When the (1 0 1) facet of Bi₂CaRh [No. 129] is calculated with r2SCAN, the work function is 4.1 eV.

When the (112̄0) facet of Fe₂Ga₃Mn₄ [No. 164] is calculated with r2SCAN, the work function is 4.5 eV.

We ran HISS on the (101̄0) facet of Au₅Ba [No. 191] (4.0 Å film) and found that its work function is 4.7 eV.

We ran vdW-DF3-opt1 on the (110) surface of Ag4SnSb [P4/mmm] (10.5 Å film) and found that its work function is 4.6 eV.